DFT results

compound & space group & functional & result \\
\hline
CdAl2Se4 (cadmium aluminum selenide) & No. 166 & HSEsol & unit-cell volume (hexagonal axes) 520.4 Å³; number of atoms in the cell 21; volume per atom 24.78 Å³ \\
Br6CaInPbTl & No. 146 & DFT (r2SCAN) & unit-cell volume (hexagonal axes) 1109 Å³; number of atoms in the cell 30; volume per atom 36.98 Å³ \\
Ti3Mo13 & Amm2 & r2SCAN+rVV10 & unit-cell volume (32 atoms) 496.0 Å³ \\
W-Mo-Ru compound W3Mo2Ru3 & No. 6 & MACE-MPA-0 (machine-learned potential) & unit-cell volume (8 atoms) 121.8 Å³ \\
Pb4SnS5 (lead tin sulfide) & No. 12 & DFT (LDA) & unit-cell volume (Z = 2) 484.4 Å³ \\
TaBeSi (tantalum beryllium silicide) & No. 194 & DFT (r2SCAN) & unit-cell volume (6 atoms) 76.14 Å³; volume per atom 12.69 Å³ \\
LiMgAs (lithium magnesium arsenide) & No. 62 & HSE06+D3 & unit-cell volume 191.4 Å³; number of formula units Z 4 \\
Zr-Sc-Ag-Hg compound ZrScAg5Hg & No. 38 & MACE-MPA-0 (machine-learned potential) & unit-cell volume 309.1 Å³; number of atoms in the cell 16 \\
Cd4BeTe5 (cadmium beryllium telluride) & No. 160 & r2SCAN+rVV10 & unit-cell volume (hexagonal axes) 966.0 Å³; number of formula units Z 3; volume per atom 32.20 Å³ \\
CsCdI3 & Pm-3m & DFT (LDA) & unit-cell volume 199.8 Å³; number of formula units Z 1 \\
HfTiN & Cmmm & DFT (r2SCAN) & unit-cell volume 165.7 Å³; number of formula units Z 4 \\
Ga3AlAs4 (gallium aluminum arsenide) & No. 6 & GFN1-xTB (tight binding) & unit-cell volume 374.5 Å³; number of formula units Z 2 \\
IrPt3Rh4 & R-3m & DFT (r2SCAN) & unit-cell volume (hexagonal axes, 24 atoms) 344.8 Å³; volume per atom 14.36 Å³ \\
Ge2Si2Sn & No. 160 & GFN1-xTB (tight binding) & unit-cell volume (hexagonal axes) 747.4 Å³; number of atoms in the cell 30 \\
Re & No. 194 & DFT (PBEsol) & unit-cell volume (4 atoms) 58.20 Å³ \\
Au2Cs2S3SeZr & No. 1 & AM05 & unit-cell volume (9 atoms) 258.0 Å³ \\
La2NiInSb4 (lanthanum nickel indium antimonide) & No. 115 & DFT (PBE) & unit-cell volume (Z = 1) 211.7 Å³ \\
Pb2ThZrO6 & Pmma & hybrid DFT (HSE06) & unit-cell volume 327.2 Å³; number of formula units Z 2 \\
Ir3SeTe5 & No. 8 & DFT (PBE) & unit-cell volume (Z = 2) 428.9 Å³ \\
C15 HfNi2 & - & DFT (PBE) & unit-cell volume 332.4 Å³; number of formula units Z 8; volume per atom 13.85 Å³ \\
As3Ba2PRu4 & No. 38 & DFT (r2SCAN) & unit-cell volume 422.1 Å³; number of formula units Z 2 \\
Zn17FeW18N36 (zinc iron tungsten nitride) & No. 12 & DFT (r2SCAN) & unit-cell volume 1416 Å³; number of formula units Z 2 \\
MoPtSe4 (molybdenum platinum selenide) & No. 12 & rev-vdW-DF2 & unit-cell volume (12 atoms) 253.4 Å³ \\
FeCoB2 (iron cobalt boride) & No. 11 & DFT (PBE) & unit-cell volume (Z = 2) 62.82 Å³ \\